First-principles data

Task: estimate the LDA result for Rh3Ag [Cmmm, #65].
Answer: average volume per atom 13.9 A^3/atom

Task: estimate the r2SCAN result for Li2CdSTe [P3m1, #156] (+4.5% biaxial strain in the (0001) plane).
Answer: electron effective mass m* 0.17 m₀

Q: What does r2SCAN+U give for TaWO4 [Cmmm, #65]?
A: The mh* (∥ b) is 1.1 m₀, the hole mass along the a-axis is 2.2 m₀ and the hole mass parallel to the c-axis is 3.2 m₀.

Task: estimate the r2SCAN result for ZrIr [Cmcm].
Answer: rigidity modulus 70 GPa and tensile modulus 188 GPa

Q: What does SevenNet-l3i5+D3(BJ) (machine-learned potential) give for LiSrAs [P63/mmc, #194]?
A: The lowest zone-center optical phonon frequency (negative if imaginary) is 60.66 1/cm.

Task: estimate the r2SCAN+U shifted to the HSE06 gap result for Na2PbNiO4 [P2/m].
Answer: RI (long-wavelength limit) 2.01, electronic dielectric constant 4.05, real part of the complex refractive index at 589 nm 2.09, long-wavelength birefringence 0.189, Δn at 589 nm 0.218 and lowest photon energy with direct absorption coefficient α_dir ≥ 1 μm⁻¹ 3.21 eV

Task: estimate the r2SCAN result for LaMoO4Br [Pc, #7].
Answer: splitting of the top two valence bands 0.33 eV

Task: estimate the r2SCAN result for SrSc5Al3 [P63/mcm, #193].
Answer: net magnetic moment μ 0.16 Bohr magnetons per atom

Task: estimate the r2SCAN+rVV10 result for MnFePo2 [Pccm, #49].
Answer: ρ 7.72 g cm⁻³, E_hull (compound itself excluded from the hull) 116 meV per atom and cohesive energy 3.38 eV per atom

Q: What does r2SCAN+rVV10 give for LiAuIn2Te4 [I-42m, #121]?
A: The Te-site field-gradient asymmetry parameter is 0.43.

Task: estimate the r2SCAN result for Pt6CuZn3 [P21/m, #11].
Answer: N_5d(EF) of Pt in states/(eV·Pt atom) 0.66, N_3d(EF) of Cu in states/(eV·Cu atom) 0.28 and N_3d(EF) of Zn in states/(eV·Zn atom) 0.009

Task: estimate the r2SCAN result for Ba2NiPt3Sn4 [P-4m2].
Answer: unscreened Drude ħω_p 4.03 eV, minimum unscreened plasma energy over polarizations 2.79 eV, lowest plasmon energy 11.66 eV, plasmonic figure of merit −ε′/ε″ at 633 nm 0.59, αs (opaque sample) 40 % and VLT (10 nm film) 36 %

Task: estimate the r2SCAN result for NbNiAl [I4mm].
Answer: ΔEf -0.45 eV per atom

Task: estimate the PBEsol result for Zr3P [P42/n].
Answer: median phonon energy weighted by contribution to the resistivity at 77 K 16 meV

Q: What does HSE06 give for Zr on Y's site next to a vacancy of Y in cubic Y2O3 [Ia-3] (remark: at or just beyond a band edge in HSE06)?
A: The (2-/3-) level relative to the valence band maximum is 5.81 eV and the (2-/3-) level's depth below the conduction band minimum is -0.15 eV.

Q: What does r2SCAN+U, with faces that a learned potential relaxed and DFT didn't give for CaCu3O4 [Pm-3n, #223]?
A: The E_form of a 5 nm particle from MLFF-relaxed slabs not re-relaxed in DFT is -1.330 eV per atom.

Task: estimate the r2SCAN+rVV10 with HSE06 band edges result for a silicon-for-aluminum substitution in Mg2Al2S5 [P-3m1, #164].
Answer: 0–0 transition energy for hole capture starting from charge state -1 1.62 eV, reorganisation energy λ for hole capture by a centre of charge -1 0.99 eV, average vibrational quantum for hole capture by a center of charge -1 37 meV, S (Huang–Rhys, lower bound) for h⁺ capture at q = -1 27.0, classical NMP hole-capture barrier (initial charge state -1) 0.10 eV and emission peak energy for radiative hole capture in charge state -1 0.63 eV

Q: What does PBEsol give for Ir5Ni [P4/mmm]?
A: The average volume per atom is 13.5 A^3/atom.

Task: estimate the r2SCAN+rVV10 result for SrFeGe [P4/nmm].
Answer: average partial charge on strontium by Bader partitioning 1.28 e, average partial charge on iron by Bader partitioning 0.16 e and average partial charge on germanium by Bader partitioning -1.44 e

Q: What does r2SCAN+U give for BaCo2V2O8 [I41/acd] (at 600 K)?
A: The lattice thermal conductivity is 1.7 W/m-K, the monoisotopic lattice thermal conductivity is 1.7 W/m-K, the lattice thermal conductivity including grain-boundary scattering (100 nm grains) is 1.5 W/m-K, the phonon thermal diffusivity Dph is 0.56 mm²/s, the ρc_v is 3.03 MJ/(m³ K) and the specific-heat-weighted anharmonic phonon linewidth in percent of frequency is 4.8.

Q: What does PBEsol give for SrAu3Ni2 [P6/mmm, #191] (remark: without LO-TO splitting)?
A: The ω_max(Γ) is 253 1/cm.

Q: What does r2SCAN+U give for AcAlNpO6 [P312]?
A: The main component Vzz of the EFG tensor at Al is -0.22 ×10²¹ V/m², the Al-site field-gradient asymmetry parameter is 0.00, the absolute value of the nuclear quadrupole coupling constant of aluminum is 0.765 MHz, the maximum aluminum nuclear quadrupole resonance (NQR) frequency is 0.230 MHz, the main component Vzz of the EFG tensor at Ac is -27.8 ×10²¹ V/m² and the Ac-site field-gradient asymmetry parameter is 0.00.

Q: What does r2SCAN give for Sc4Co2NiGa [R-3m, #166]?
A: The density of states at the Fermi energy is 0.39 per eV per atom.

Task: estimate the r2SCAN result for Fe2Ni5Ga [Fmmm, #69].
Answer: (ρλ)_max (worst transport axis) 13.0 ×10⁻¹⁶ Ω m² and charge-current spin polarization Pj 61 %